monoclinic MgSnN (space group C2/m) by r2SCAN+rVV10 -> density of states at the Fermi level with spin-orbit coupling 0.17 per eV per atom
Yb4Os6O19 (space group I23) by r²SCAN -> density of states at the Fermi level with spin-orbit coupling 0.81 per eV per atom
orthorhombic TaPdSe5 (space group Cmcm) by r2SCAN+rVV10 -> density of states at the Fermi level with spin-orbit coupling 0.21 per eV per atom
cubic Ti2CoIr (space group Fm-3m) by r²SCAN -> density of states at the Fermi level with spin-orbit coupling 0.58 per eV per atom, cohesive energy per atom with spin-orbit coupling (SOC) 5.81 eV per atom
monoclinic Hf2Pt3Zn2 (space group C2/m) by r²SCAN -> density of states at the Fermi level with spin-orbit coupling 0.32 per eV per atom, cohesive energy per atom with spin-orbit coupling (SOC) 5.21 eV per atom
monoclinic CaPtAs2 (space group P2/m) by r²SCAN -> density of states at the Fermi level with spin-orbit coupling 0.10 per eV per atom
monoclinic ordered AuTe0.5S0.5 (space group Cm) by r2SCAN+rVV10 -> density of states at the Fermi level with spin-orbit coupling 0.09 per eV per atom
monoclinic Hf2TiFe2Pd2As4 (space group Pm) by r²SCAN -> density of states at the Fermi level with spin-orbit coupling 0.18 per eV per atom
Sr2Pt2Al (space group Fdd2) by r²SCAN -> density of states at the Fermi level with spin-orbit coupling 0.46 per eV per atom
trigonal LiAcPt2Si2 (space group P-3m1) by r²SCAN -> density of states at the Fermi level with spin-orbit coupling 0.35 per eV per atom
cubic Pa3P4 (space group I-43d) by r²SCAN -> density of states at the Fermi level with spin-orbit coupling 1.42 per eV per atom
orthorhombic TiOsSi (space group Ima2) by r²SCAN -> density of states at the Fermi level with spin-orbit coupling 0.30 per eV per atom, cohesive energy per atom with spin-orbit coupling (SOC) 6.53 eV per atom
orthorhombic Sr2Rh2Ir (space group Immm) by r²SCAN -> density of states at the Fermi level with spin-orbit coupling 0.59 per eV per atom
hexagonal Hf4C2SbS (space group P-6m2) by r²SCAN -> density of states at the Fermi level with spin-orbit coupling 0.32 per eV per atom
monoclinic Ni2RhTe2 (space group P21/m) by r²SCAN -> density of states at the Fermi level with spin-orbit coupling 0.48 per eV per atom
orthorhombic Hg2ZnO3 (space group Cmc21) by r²SCAN -> density of states at the Fermi level with spin-orbit coupling 0.018 per eV per atom